Simulation summary

Crystal  Space group  Theory  Result
SnAuAgBaSe4  C2  HSE06  unit cell volume 473.7 Å³; number of formula units Z 2
Cu5Ni2Al  C2/m  MACE-MPA-0 (machine-learned potential)  volume of the conventional unit cell (16 atoms) 189.2 Å³; volume per atom 11.83 Å³
NbTa2Ti3GeSi2  Amm2  PBEsol  volume of the conventional unit cell (18 atoms) 281.4 Å³; volume per atom 15.64 Å³
Mn3Co4Sn2  P-3m1  PBEsol  volume of the conventional unit cell (Z = 1) 115.0 Å³; volume per atom 12.78 Å³
RbICl2  P63/mmc  HSE06  volume of the conventional unit cell 383.7 Å³; number of formula units Z 2; volume per atom 47.96 Å³
GaCo2Fe  P4/mmm  SevenNet-0 (machine-learned potential)  unit cell volume 46.57 Å³; number of atoms in the cell 4; volume per atom 11.64 Å³
zavaritskite (BiOF)  P4/nmm  r²SCAN  unit cell volume 87.00 Å³; number of atoms in the cell 6; volume per atom 14.50 Å³
MgHg2Te3  P-3m1  PET-OMat-S (machine-learned potential)  unit cell volume 171.8 Å³; number of formula units Z 1
InCdPSe  R3m  WC  volume of the conventional unit cell (hexagonal axes) 324.4 Å³; number of atoms in the cell 12
GaNb3C  Cmcm  r²SCAN  unit-cell volume 297.6 Å³; number of formula units Z 4
Pd2EuSi2  I4/mmm  r²SCAN  unit cell volume 178.0 Å³; number of atoms in the cell 10
Co2Si  P-62m  PBEsol  cell volume V 97.92 Å³; number of formula units Z 3; volume per atom 10.88 Å³
NiRuSi4  R-3m  PBE  conventional cell volume (hexagonal axes, Z = 3) 258.3 Å³
IrBa6P2I3  C2/m  r2SCAN+rVV10  conventional cell volume 926.6 Å³; number of atoms in the cell 24
NaCl-type SnSb  -  r2SCAN+rVV10  conventional cell volume (8 atoms) 227.4 Å³
zircon VTbO4  -  PET-OMat-S (machine-learned potential)  unit cell volume (Z = 4) 333.8 Å³